Ag1 Ca8 Cu1 Pd6 [Fmm2] / DFT (r2SCAN) / mean interatomic distance between silver and its 2 nearest neighbouring atoms: 2.762 Å